DFT results

Mn2Nb3VO12 (space group Pc) by r2SCAN+U => mean Mn Bader volume 9.6 Å³, mean Nb Bader volume 9.3 Å³, mean V Bader volume 6.6 Å³, mean O Bader volume 12.7 Å³
CaLaPdGe2 (space group C2/m) by r2SCAN => elastic shear modulus 34.5 GPa, modulus of elasticity 88.6 GPa, Poisson's ratio (μ) 0.29, volumetric mass density 6.04 g/cm³, bulk modulus under hydrostatic loading 66.9 GPa, universal elastic anisotropy index 0.52
Ba3SbBO3 (space group P63/mmc), neutral Sb vacancy, Sb-rich by r2SCAN+rVV10 => ΔE_f without atomic relaxation 4.61 eV
fcc Pt (111) grown on cubic CaO (100) by r2SCAN+rVV10 => shortest interatomic distance across the interface 2.26 Å, interface dipole (ID) 3.11 eV
tetragonal Co3Pt (space group I4/mmm, tetragonal) by r2SCAN => elastic shear modulus 84.8 GPa, modulus of elasticity 224 GPa, Poisson's ratio (μ) 0.32, volumetric mass density 12.7 g/cm³, bulk modulus under hydrostatic loading 209 GPa, universal elastic anisotropy index 2.1
tetragonal Mo2RhPt (space group P4/mmm, tetragonal), neutral Mo_Pt, periodic cell with 32 atoms by r2SCAN => electronic density of states near the Fermi level (within about 0.4 eV) 0.681 states/eV per atom
Tl2Zn(H2P2O7)2·2H2O (space group P-1) by r2SCAN => static dielectric constant 8.2
K4Pb2BiSb3 (space group Cm) by optB86b-vdW (remark: doubtful: it includes the strain energy of another functional's geometry) => energy relative to the composition-weighted average of K2PbSb2 and K2PbBi2 in their Ibam forms 0.471 meV per atom
trigonal Li3HoSb2 (space group P-3m1, trigonal) by r2SCAN => wavelength of the dip in reflectivity 470 nm, reflectance at the dip 37 %
Rb3PdH5 (space group P4/mbm), Rb-site K, site 4h at 0.18 0.68 0.5, in equilibrium with the phases into which the crystal would decompose by r2SCAN with HSE06 band edges => defect formation energy ΔH_D,q (q = +2, E_F = E_V) -2.21 eV, defect formation energy ΔH_D,q (q = 0, E_F = E_V) -0.02 eV, defect formation energy ΔH_D,q (q = -2, E_F = E_V) 8.29 eV
Au5Al3 (space group Cmmm) by r2SCAN => electronic density of states near the Fermi level (within about 0.2 eV) 0.211 states/eV per atom
YCo12B6 (space group R-3m) by r2SCAN+SOC => m_orb(Y) for M ∥ c -0.001 Bohr magnetons